First-principles data

Q: What does r2SCAN shifted to the HSE06 gap give for oxyapatite (Ca10O(PO4)6)?
A: The direct-transition absorption onset at α = 1 × 10⁴ cm⁻¹ is 4.47 eV, the calculated onset energy in excess of the band gap Eg is 0.04 eV, the direct-transition absorption onset at α = 10 × 10⁴ cm⁻¹ is 7.92 eV, the absorption coefficient at 589 nm from direct transitions is 0.00 per μm and the theoretical maximum power conversion efficiency of a 0.5 μm thick solar cell from direct absorption is 0.0 %.